Formula	Space group	Method	Result
tetragonal ordered CaRhGe₀.₅Si₀.₅	P4mm, No. 99	r2SCAN	rigidity modulus 49.5 GPa; Young's modulus of elasticity 122 GPa; lateral contraction ratio ν 0.23; calculated density 5.39 g/cm³; bulk modulus of elasticity 69.5 GPa; universal anisotropic index 0.96
P21/m Bi2In4S9(001) on Fdd2 Sr3P4(010)	-	r²SCAN+rVV10 with HSE06 band edges	E_v(Bi₂In₄S₉) - E_v(Sr₃P₄) -1.35 eV